DFT results

tetragonal BaSe₂S (P-42₁m) by AMSET (r2SCAN's bands fitted to HSE06's, with spin-orbit coupling) -> polar optical phonon (POP) fraction of intrinsic hole scattering at room temperature 96 %, AMSET peak σS² along the most favorable axis divided by σS² along the least favorable axis at equal p-type doping and 300 K 10.3, p-type PF_max (AMSET, best axis, 300 K) 28.7 μW/(cm K²), AMSET-predicted p-type electrical conductivity at a carrier density of 10¹⁹ cm⁻³ and T = 300 K 9 S/cm, μh (p = 10¹⁹ cm⁻³, 300 K, AMSET) 6 cm2/V·s